{"compound": "Ir2AlGe2", "space_group": "P-3m1", "method": "r2SCAN", "unit cell volume [Å³]": 79.15, "number of formula units Z": 1, "volume per atom [Å³]": 15.83}
{"compound": "TbYAl4", "space_group": "P6/mmm", "method": "PBEsol", "unit cell volume [Å³]": 122.6, "number of formula units Z": 1}
{"compound": "Sb2S3", "space_group": "Pnma", "method": "PBE+D3", "unit cell volume (20 atoms) [Å³]": 496.3, "volume per atom [Å³]": 24.81}
{"compound": "TaNb3Se6", "space_group": "Pm", "method": "PBEsol", "unit cell volume [Å³]": 194.7, "number of atoms in the cell": 10, "volume per atom [Å³]": 19.47}
{"compound": "Sc3Fe2RhGe3", "space_group": "Amm2", "method": "r2SCAN", "unit cell volume (Z = 2) [Å³]": 292.5}
{"compound": "Mg2RuZn", "space_group": "Fm-3m", "method": "r2SCAN", "unit cell volume (16 atoms) [Å³]": 247.8, "volume per atom [Å³]": 15.49}
{"compound": "Hg2NiF8", "space_group": "C2/m", "method": "r2SCAN+U+rVV10", "unit cell volume (22 atoms) [Å³]": 280.5, "volume per atom [Å³]": 12.75}
{"compound": "orthorhombic WP", "method": "MACE-MPA-0 (machine-learned potential)", "unit cell volume (8 atoms) [Å³]": 116.8, "volume per atom [Å³]": 14.61}
{"compound": "TeSe3O", "space_group": "P1", "method": "HSE06", "unit cell volume [Å³]": 294.2, "number of atoms in the cell": 10}
{"compound": "Ta3Nb5N6", "space_group": "Amm2", "method": "PET-OMat-S (machine-learned potential)", "unit cell volume [Å³]": 340.5, "number of formula units Z": 2}
{"compound": "Zr13S24", "space_group": "P-1", "method": "r2SCAN", "unit cell volume [Å³]": 850.3, "number of formula units Z": 1}
{"compound": "Ni2Au", "space_group": "P2/c", "method": "r2SCAN", "unit cell volume (72 atoms) [Å³]": 933.1, "volume per atom [Å³]": 12.96}
{"compound": "Tl2Cu2SiTe4", "space_group": "Ibam", "method": "r2SCAN+rVV10", "unit cell volume (36 atoms) [Å³]": 996.8}
{"compound": "Cd2OS", "space_group": "P3m1", "method": "HSE06", "unit cell volume (Z = 1) [Å³]": 82.34, "volume per atom [Å³]": 20.59}
{"compound": "Sn3Ge3Se2STe3", "space_group": "Cm", "method": "r2SCAN", "unit cell volume (24 atoms) [Å³]": 670.5}
{"compound": "LuCuO2", "space_group": "R-3m", "method": "r2SCAN", "unit cell volume (hexagonal axes, Z = 3) [Å³]": 141.0}
{"compound": "ScP2", "space_group": "P6/mmm", "method": "SCAN", "unit cell volume [Å³]": 50.37, "number of formula units Z": 1}
{"compound": "Ho2Y2Ni9Ge5", "space_group": "R-3m", "method": "PBE", "unit cell volume (hexagonal axes, 54 atoms) [Å³]": 825.1}
{"compound": "PtCu3", "space_group": "Pm-3m", "method": "PBEsol", "unit cell volume [Å³]": 49.16, "number of formula units Z": 1}
{"compound": "L10 NbIr", "method": "HSE06", "unit cell volume (Z = 1) [Å³]": 31.26}
{"compound": "Cd5Cu", "space_group": "P4/mmm", "method": "PBEsol", "unit cell volume (Z = 1) [Å³]": 114.0}
{"compound": "CuAu-I AlGaAs2", "method": "PET-OMAD-S (machine-learned potential)", "unit cell volume [Å³]": 91.35, "number of formula units Z": 1, "volume per atom [Å³]": 22.84}
{"compound": "La5Bi3I", "space_group": "P63/mcm", "method": "PBE", "unit cell volume (18 atoms) [Å³]": 594.7, "volume per atom [Å³]": 33.04}
{"compound": "SrIn2", "space_group": "P63/mmc", "method": "PET-OMAD-S (machine-learned potential)", "unit cell volume [Å³]": 172.0, "number of atoms in the cell": 6}
{"compound": "PbBeSiO4", "space_group": "Cc", "method": "PBE", "unit cell volume [Å³]": 357.3, "number of atoms in the cell": 28}
{"compound": "rock-salt ZrN", "method": "PBE", "unit cell volume [Å³]": 97.62, "number of formula units Z": 4}
{"compound": "Hf2Ta3VC4", "space_group": "C2", "method": "r2SCAN+D3(BJ)", "unit cell volume [Å³]": 263.4, "number of atoms in the cell": 20, "volume per atom [Å³]": 13.17}
{"compound": "HfZrSnO6", "space_group": "P3m1", "method": "PET-OMat-S (machine-learned potential)", "unit cell volume (Z = 1) [Å³]": 100.4}
{"compound": "Pt3Co4Ge4", "space_group": "P3m1", "method": "PBEsol", "unit cell volume [Å³]": 149.5, "number of formula units Z": 1}
{"compound": "CaMn2P2", "space_group": "I4/mmm", "method": "PBEsol", "unit cell volume (Z = 2) [Å³]": 143.6, "volume per atom [Å³]": 14.36}
{"compound": "Ti6CO3N2", "space_group": "C2/m", "method": "r2SCAN", "unit cell volume (24 atoms) [Å³]": 234.7, "volume per atom [Å³]": 9.780}
{"compound": "CsRbSn2I6", "space_group": "P4/mmm", "method": "PET-OMat-S+D3(BJ) (machine-learned potential)", "unit cell volume [Å³]": 473.9, "number of formula units Z": 1, "volume per atom [Å³]": 47.39}